Simulation summary

compound & space group & case & method & remark & result \\
\hline
Rb3K3CdBr8 & R-3m & - & r2SCAN+rVV10 & - & electrons per atom (filled shells, Rb 4p) 6.0; band centre from the valence band top (filled shells, Rb 4p) -8.87 eV; electrons per atom (filled shells, K 3p) 6.0; band centre from the valence band top (filled shells, K 3p) -11.54 eV; electrons per atom (filled shells, Cd 4d) 10; band centre from the valence band top (filled shells, Cd 4d) -6.54 eV \\
C6H4Br2O2S & Pc & +1% biaxial strain in the (001) plane & LDA & - & calculated smallest direct gap 2.986 eV \\
Fe3Ni & Fm-3m & (111) slab & r2SCAN & - & surface energy 2.6 J/m² \\
BaSc2Bi2S & P4/mmm & - & r2SCAN+rVV10 & - & states at the Fermi level 0.39 per eV per atom \\
Y3Ru2In & P4/mmm & (110) in-plane biaxial strain of +2%, no out-of-plane cell relaxation & HSE06 & - & lowest optical phonon at the zone centre (negative if imaginary) 62.46 cm⁻¹ \\
amorphous Ga66Zn18In8Sn8 oxide & - & - & r2SCAN+rVV10 & a learned potential made the glass & harmonic heat capacity (100 K) 0.199 J/(g K); harmonic heat capacity (150 K) 0.293 J/(g K); harmonic heat capacity (200 K) 0.366 J/(g K); harmonic heat capacity (250 K) 0.421 J/(g K); harmonic heat capacity (300 K) 0.463 J/(g K); harmonic heat capacity (400 K) 0.516 J/(g K) \\
triple perovskite NaBa3Ir2O9 & P63/mmc & - & r2SCAN & - & electron mass (in the ab plane) 7.4 m_e; electron mass (along c) 47 m_e \\
BaAc2Tl3 & P4/mmm & - & r2SCAN & - & interband ε2 (0.5 eV) 43; interband ε2 (0.75 eV) 34; interband ε2 (1 eV) 33; interband ε2 (1.25 eV) 32; interband ε2 (1.5 eV) 31; interband ε2 (2 eV) 18 \\
Ga5AlP4Sb2 & P3m1 & - & HSE06 & - & calculated band gap 0.2 eV \\
Al0.8125Ga0.1875As0.6875P0.3125/GaAs on GaAs(001) & - & - & HSE06 + SOC & - & electron barrier from the first layer into the second -0.035 eV; hole barrier from the first layer into the second -0.579 eV; calculated first layer's gap 1.918 eV; calculated second layer's gap 1.304 eV \\
Mg2CdO3 & P-3m1 & at a pressure of 4 GPa & AM05 & - & volume 10 Å³ per atom \\
CuInSn & F-43m & - & r2SCAN & - & density of states within about 0.2 eV of the Fermi level 0.342 states/eV per atom; mean Fermi velocity 11.85 10⁵ m/s; shear modulus (Hill average) 26.93 GPa; Young's modulus (Hill average) 72.00 GPa; elastic constant C11 114.0 GPa; elastic constant C12 53.09 GPa \\
RaNpO3 & Imma & - & r2SCAN & - & energy above hull 0.0 meV/atom; cohesive energy 6.24 eV/atom; density 9.62 g/cm³; formation energy with spin-orbit coupling -3.345 eV/atom \\
Zr3O3N2 & Cmcm & - & r2SCAN & - & formation energy -2.9 eV per atom \\
NaP4N7 & C2/c & for T = 300 K & r2SCAN & - & cubic forces at classical thermal displacements percent of harmonic 11; four phonon percent of heat carrying phonons scattering 9; tunnelling percent of conductivity 3 \\
Sc6MoAs2 & P-62m & - & r2SCAN & - & elastic constant (C11) 145 GPa; elastic constant (C12) 69.8 GPa; elastic constant (C13) 54.9 GPa; elastic constant (C33) 120 GPa; elastic constant (C44) 65.4 GPa \\
C8H8O2 & P-1 & - & r2SCAN + SOC & - & valence spin splitting 0.00 meV; valence spin splitting coefficient α 0.00 eV Å; conduction spin splitting 0.00 meV; conduction spin splitting coefficient α 0.00 eV Å \\
Ag3BiSe4 & P-43m & - & PET-OMAD-S (machine-learned potential) & - & bulk modulus 53 GPa \\
MgNb17C9 & Cm & - & r2SCAN+rVV10 & - & density of states within about 0.4 eV of the Fermi level 0.465 states/eV per atom \\
Sr3NiPtO6 & R-3c & - & r2SCAN+U & - & bulk over shear modulus 1.90; longitudinal sound speed 5.49 km/s; transverse sound speed 3.05 km/s; mean sound speed 3.40 km/s; Debye temperature 425 K; minimum lattice thermal conductivity 1.1 W/(m K) \\
Zr6FeSb2 & P-62m & - & r2SCAN & - & states at the Fermi level per eV per atom of its element (Zr 4d) 0.74; states at the Fermi level per eV per atom of its element (Fe 3d) 0.65; states at the Fermi level per eV per atom of its element (Sb 5s) 0.005; states at the Fermi level per eV per atom of its element (Sb 5p) 0.065 \\
AlP (110) (F-43m) on a MgSc2S4 (110) (Fd-3m) substrate & - & - & r2SCAN+rVV10 & - & work of separation 0.81 J/m²; shortest distance across 2.30 Å; interface dipole 0.63 eV \\
Zr4Sb2O11 & C2/c & - & r2SCAN & - & formation energy -3.0 eV per atom \\
RbAcSn2Cl8 & P-1 & - & r2SCAN+rVV10 & - & mean Bader basin volume (Rb) 27.1 Å³; mean Bader basin volume (Ac) 24.5 Å³; mean Bader basin volume (Sn) 24.4 Å³; mean Bader basin volume (Cl) 29.7 Å³ \\
TlSnCl3 & P-1 & neutral Kr interstitial, 30-atom cell & rVV10 & - & calculated widest gap near the Fermi level 2.316 eV; calculated gap between filled and empty levels 2.316 eV \\
NaHg2IO6 & R-3 & - & HSE06 & - & calculated band gap 2.1 eV \\
Na2PoCl6 & Pnnm & - & r2SCAN+rVV10 & - & mean Bader charge (Na) 0.88 e; mean Bader charge (Po) 2.03 e; mean Bader charge (Cl) -0.63 e \\
AgZnCo4Se8 & F-43m & - & r2SCAN & metallic, and in good metals electrons carry most of the heat & bulk over shear modulus 3.15; longitudinal sound speed 4.50 km/s; transverse sound speed 2.12 km/s; mean sound speed 2.39 km/s; Debye temperature 268 K; minimum lattice thermal conductivity 0.69 W/(m K) \\
Cs2Ge3Br8 & C2/m & - & r2SCAN+rVV10 & - & nearest neighbours (Ge–Br) 2.68 Å; nearest neighbours (Cs–Br) 3.51 Å \\
β-MoGe2 & I4/mmm & neutral Mo vacancy, Mo-rich & r2SCAN & - & unrelaxed formation energy 2.36 eV; change of net moment 0.0 μB \\
In0.4375Ga0.5625As0.3125Sb0.6875/Hg0.25Zn0.75Te on GaSb(110) & - & - & HSE06 + SOC & this method failed a lab check: barrier for electrons & electron barrier from the first layer into the second 0.590 eV \\
Tl4Bi2S5 & Pnma & - & r2SCAN+rVV10 & - & electron density of states mass 0.44 m_e; effective density of conduction states at 300 K 7.3e+18 per cm³; distance to the next conduction band 0.00 eV; hole mass 0.57 m_e; hole density of states mass 0.80 m_e; effective density of valence states at 300 K 1.8e+19 per cm³ \\